Computed values

Compound & Space group & Theory & Remark & Result \\
\hline
BaPbFeNbO$_{6}$ & Pmn2$_{1}$ & r2SCAN & - & volume of the unit cell 265.0 Å³; number of atoms in the cell 20 \\
LiN3 & C2/m & rSCAN & - & volume of the unit cell (8 atoms) 84.20 Å³ \\
B2 PdCu & - & PBEsol & - & volume of the unit cell 25.99 Å³; number of atoms in the cell 2 \\
KCdSbBr$_{3}$Cl$_{3}$ & P1 & LDA & doubtful: it relaxed to a cell whose proportions differ from the given one's by over 8% & volume of the unit cell (Z = 1) 262.2 Å³ \\
GeSc$_{2}$Te$_{4}$ & I$\bar{4}$m2 & PET-OMAD-S (machine-learned potential) & - & volume of the unit cell (14 atoms) 391.7 Å³ \\
GeSi$_{7}$ & P$\bar{4}$3m & SevenNet-0 (machine-learned potential) & - & volume of the unit cell 166.0 Å³; number of formula units Z 1; volume per atom 20.75 Å³ \\
Ca$_{2}$LaFeO$_{6}$ & Fm$\bar{3}$m & SCAN & not the ground state & volume of the unit cell 545.5 Å³; number of formula units Z 4 \\
Nb8Pd & I4/mmm & PBEsol & - & volume of the unit cell 309.2 Å³; number of atoms in the cell 18 \\
In$_{3}$AlN$_{4}$ & Pmmm & MACE-MPA-0 (machine-learned potential) & - & volume of the unit cell 95.24 Å³; number of formula units Z 1; volume per atom 11.91 Å³ \\
Sc2MoO6 & P321 & r2SCAN+U & - & volume of the unit cell 314.0 Å³; number of atoms in the cell 27 \\
PdNi$_{3}$ & P4/mmm & EAM (force field) & - & volume of the unit cell (4 atoms) 48.06 Å³; volume per atom 12.01 Å³ \\
NbNiAl$_{2}$ & I4/mmm & MACE-MPA-0 (machine-learned potential) & doubtful: it relaxed to a cell whose proportions differ from the given one's by over 8% & volume of the unit cell (Z = 2) 112.7 Å³ \\